Simulation summary

Calculations on rhombohedral Ra$_{2}$PBr [R-3m, rhombohedral] with r2SCAN+rVV10 shifted to the HSE06 gap yield an ordinary refractive index at 589 nm of 2.69 and a refractive index n$_{c}$ at 589 nm of 2.57.